Calculated properties

ZnPtNi2N [P4/mmm] by HSE => density of states within about 0.4 eV of the Fermi level 0.283 states/eV per atom
RbMnRhAs2 [I-4m2] by r²SCAN => volume 22.8 Å³/atom
cubic Laves phase CaPt2 by PBEsol + SOC => root mean square Fermi speed 0.39 ×10⁶ m/s, coupling weighted logarithmic mean phonon energy 12 meV, coupling weighted root mean square phonon energy 13 meV, lambda times mean square phonon energy 85 meV², phonon energy below which half of lambda lies 12 meV, highest phonon energy 28 meV
Ba5AgSi2O [I4/mcm] by r2SCAN+rVV10 => bulk modulus 27 GPa
LaPt5Ge2 [Immm] by r²SCAN => plasma frequency 3.56 eV, rms Fermi velocity 4.31 ×10⁵ m/s, resistivity times mean free path 18.5 ×10⁻¹⁶ Ω m², lowest plasma frequency 3.43 eV, highest plasma frequency 3.79 eV, resistivity times mean free path along best axis 14.9 ×10⁻¹⁶ Ω m²
InAl2CrS6 [C2/c] by r2SCAN shifted to the HSE06 gap => computed onset above band gap 0.23 eV, onset of direct absorption at 10 per μm 2.97 eV, direct absorption at 589 nm 0.00 per μm, efficiency of an ideal solar cell 0.5 μm thick by direct absorption 14.0 %
Ni2PdO4 [Cmmm] by r2SCAN+U => electron density of states mass 0.87 m_e, effective density of conduction states at 300 K 2e+19 per cm³, distance to the next conduction band of its spin 1.01 eV, hole mass 1.2 m_e, hole density of states mass 1.3 m_e, effective density of valence states at 300 K 3.6e+19 per cm³
OsSbTe [P21/c] by r²SCAN => elastic constant (C44) 86.0 GPa, elastic constant (C55) 74.2 GPa, elastic constant (C66) 104 GPa, elastic constant (C15) 11.2 GPa, elastic constant (C25) -16.6 GPa, elastic constant (C35) -16.7 GPa
chalcopyrite AIS by r²SCAN => electron mass (in the ab plane) 0.15 m_e, electron mass (along c) 0.14 m_e
FeV(PO4)2 [P21/m] by r2SCAN+U => shear modulus 54.0 GPa, Young's modulus 127 GPa, Poisson ratio 0.17, density 3.54 g/cm³, hydrostatic bulk modulus 62.9 GPa, universal anisotropy index 0.35
Au2RuCl6 [C2/c] by r2SCAN+rVV10 => states at Fermi level with spin-orbit coupling 0.32 per eV per atom
LiOH·H2O [C2/m], holes by HSE06 + SOC => Seebeck coefficient at 600 K (doping 1e+18 per cm³) 847 μV/K, Seebeck coefficient at 600 K (doping 1e+19 per cm³) 649 μV/K, Seebeck coefficient at 600 K (doping 1e+20 per cm³) 451 μV/K, Seebeck coefficient at 600 K (doping 1e+21 per cm³) 255 μV/K
Ag9AlS6 [P1] by r2SCAN shifted to the HSE06 gap => computed onset above band gap 0.09 eV, onset of direct absorption at 10 per μm 2.44 eV, direct absorption at 589 nm 7.4 per μm, efficiency of an ideal solar cell 0.5 μm thick by direct absorption 28.6 %
ZrZnSb2 [Amm2] by MS-PBEl (remark: doubtful: it includes the strain energy of another functional's geometry) => formation energy -0.40 eV/atom
MgHf2O5 [Cmcm], at 300 kelvin by r²SCAN => median free path (heat carriers) 110 nm, median speed (heat carriers) 2.9 km/s, median lifetime (heat carriers) 31 ps
Y2Pd4Ga3Ge [P-4m2] by r²SCAN => permittivity at 633 nm (ε1) -9.1, permittivity at 633 nm (ε2) 13
Sr3Pd2Au2Si4 [Immm] by r²SCAN => unscreened plasma energy of free electrons 3.84 eV, least unscreened plasma energy over polarisations 2.24 eV, lowest plasmon 13.29 eV, plasmonic quality −ε1/ε2 at 633 nm 0.61, sunlight absorbed by an opaque piece 44 %, daylight through a 10 nm film 47 %
Na2CdSTe [P3m1] by rVV10 => lowest optical phonon at the zone centre (negative if imaginary) 73.53 cm⁻¹
CuCrHfS4 [P2/m] by r²SCAN => magnetic moment 0.00 μB/atom
Pm-3m PrHg(110) on F-43m BN(110) by r2SCAN+rVV10 with HSE06 band edges (remark: this method failed a lab check: a barrier's change between two metals on one substrate; 4f levels left out) => electron barrier 2.43 eV, hole barrier 3.36 eV
TaCr2 [Fd-3m] by GGA-PBEsol (remark: without LO-TO splitting) => highest zone-center phonon 421 cm-1
Sr2InBi5 [I4/mmm] by r2SCAN+rVV10 => quadrupole coupling size (In) 81.0 MHz, highest NQR line (In) 13.5 MHz
CaAs2I8 [P-1] by r2SCAN+rVV10 => energy above hull 23 meV/atom, cohesive energy 2.44 eV/atom, density 4.66 g/cm³, formation energy with spin-orbit coupling -0.615 eV/atom
TiMo2Pt [F-43m] by vdW-DF-cx (remark: doubtful: it includes the strain energy of another functional's geometry) => formation energy -0.24 eV/atom